Simulation summary

DFT-r2SCAN run on BaCaZn2Sn2 (space group Cm) (remark: doubtful: it includes the strain energy of another functional's geometry) finished: energy of mixing from CaZnSn and BaZnSn in the P63mc structure = 13.71 meV/atom